Simulation summary

crystal	space group	method	volume of the unit cell (Z = 2) [Å³]
La<sub>4</sub>Y<sub>2</sub>C<sub>3</sub>Se<sub>3</sub>	C2/m	r2SCAN	560.5